DFT (r2SCAN) gives Pt$_{3}$Li$_{4}$Si (space group #155) an energy above the hull (EAH) of 0.0 meV per atom, a cohesive energy of 4.26 eV/atom, an electronic density of states at the Fermi level N(E$_{F}$) of 0.27 per eV per atom, a γ$_{band}$ of 5.12 mJ/(mol K²), a ρ of 9.39 g/cm³ and a formation energy with SOC of -0.730 eV/atom.

DFT (r2SCAN) predicts that GaRh$_{5}$Nb$_{2}$ (space group #55) has an energy above the hull (EAH) of 0.0 meV per atom, a cohesive energy of 6.01 eV/atom, an electronic density of states at the Fermi level N(E$_{F}$) of 0.18 per eV per atom, a γ$_{band}$ of 3.44 mJ/(mol K²) and a ρ of 10.96 g/cm³.

DFT (r2SCAN) predicts that AuCu$_{2}$La$_{6}$ (space group #71) has an energy above the hull (EAH) of 48 meV per atom, a cohesive energy of 4.11 eV/atom, an electronic density of states at the Fermi level N(E$_{F}$) of 1.01 per eV per atom, a γ$_{band}$ of 21.51 mJ/(mol K²), a ρ of 7.24 g/cm³ and a formation energy with SOC of -0.246 eV/atom.

r²SCAN, harmonic gives VTiN (space group #129) an edge wavenumber ratio ν$_{high}$/ν$_{low}$ for the first gap in the r2SCAN lattice vibration spectrum (1 in the absence of a gap) of 1.38, a r2SCAN-calculated energy of zero-point motion of 67.2 meV per atom and a lattice vibrational entropy (r2SCAN, T = 298 K) of 50.4 J/(mol K).

PBEsol+DMFT gives VSeCl (space group #12) a Sommerfeld coefficient γ of 17.268 mJ/(mol K²).

DFT (r2SCAN) predicts that NbNi6Cu (space group P-6m2) has an energy above the hull (EAH) of 77 meV per atom, a cohesive energy of 4.84 eV/atom, an electronic density of states at the Fermi level N(E$_{F}$) of 0.64 per eV per atom, a γ$_{band}$ of 12.00 mJ/(mol K²) and a ρ of 9.28 g/cm³.

DFT (r2SCAN) predicts that Mg4RhGa (space group C2/c) has an energy above the hull (EAH) of 138 meV per atom, a cohesive energy of 2.74 eV/atom, an electronic density of states at the Fermi level N(E$_{F}$) of 0.39 per eV per atom, a γ$_{band}$ of 5.46 mJ/(mol K²) and a ρ of 3.72 g/cm³.

Experiment gives FeBaO3 (perovskite type) a density of 6.303 g/cm³ (X-ray cell volume). r²SCAN+U gives FeBaO$_{3}$ (space group #194) an energy above the hull (EAH) of 28 meV per atom, an electronic density of states at the Fermi level N(E$_{F}$) of 0.08 per eV per atom, a γ$_{band}$ of 0.90 mJ/(mol K²) and a ρ of 6.13 g/cm³.